Calculated properties

Q: What does GGA-PBEsol give for MgZnO2 (No. 156)?
A: The unit cell volume is 47.42 Å³, the number of formula units Z is 1 and the volume per atom is 11.86 Å³.

Task: estimate the GGA-PBEsol result for BaSrTe2 (No. 123).
Answer: unit cell volume 156.8 Å³ and number of formula units Z 1

Task: estimate the SevenNet-0+D3(BJ) (machine-learned potential) result for hafnium titanate (No. 47).
Answer: unit cell volume 138.7 Å³ and number of atoms in the cell 12

Task: estimate the r²SCAN result for K5SiN3 (No. 2).
Answer: unit cell volume 673.0 Å³, number of formula units Z 2 and volume per atom 37.39 Å³